First-principles data

* Cd5SeTe4 (space group I-4, No. 82): r²SCAN unit cell volume (20 atoms) 677.7 Å³, volume per atom 33.89 Å³
* AgBiS2 (space group C2/c, No. 15): r²SCAN unit cell volume (16 atoms) 362.6 Å³
* ScGa2BN4 (space group Pm, No. 6): PBE unit cell volume (8 atoms) 85.90 Å³
* LaIrAl (space group P4/nmm, No. 129): PBE unit cell volume 131.6 Å³, number of formula units Z 2
* Na2Ni3RuO8 (space group C2/m, No. 12): r2SCAN+U unit cell volume (28 atoms) 326.5 Å³, volume per atom 11.66 Å³
* Y2Cr2Si3 (space group C2/m, No. 12): r²SCAN unit cell volume (14 atoms) 266.4 Å³
* HfZr2Ti3Nb3Pd3 (space group Cmm2, No. 35): r²SCAN unit cell volume (Z = 2) 427.2 Å³, volume per atom 17.80 Å³
* WCo4Al (space group P-3m1): r2SCAN+rVV10 unit cell volume 144.0 Å³, number of formula units Z 2